With HSE06, we obtain for Hf<sub>4</sub>Si<sub>2</sub>CP (No. 164) a unit cell volume (Z = 1) of 134.7 Å³.
With r2SCAN+rVV10, we obtain for HgAg<sub>2</sub>SiTe<sub>4</sub> (No. 121) a cell volume V of 495.7 Å³ and a number of formula units Z of 2.
With r2SCAN, we obtain for TaNb2O8 (C2/m) a unit cell volume (Z = 4) of 588.3 Å³.
With r2SCAN+U, we obtain for CrO (No. 5) a cell volume (Z = 6) of 130.4 Å³.
With BEEF-vdW, we obtain for ordered ScSbS<sub>1.5</sub>Te<sub>1.5</sub> (No. 10) a unit cell volume (10 atoms) of 293.9 Å³.
Calculations on MnMgCd<sub>6</sub>S<sub>4</sub>Se<sub>4</sub> (No. 10) with PBEsol yield a cell volume of 325.9 Å³, a number of formula units Z of 1 and a volume per atom of 20.37 Å³.
Calculations on Mo<sub>3</sub>Na<sub>2</sub>O<sub>9</sub> (No. 123) with r2SCAN yield a cell volume (14 atoms) of 169.8 Å³.
Calculations on Ba2Cd2I (P63/mmc) with r2SCAN+rVV10 yield a unit cell volume (Z = 2) of 391.2 Å³.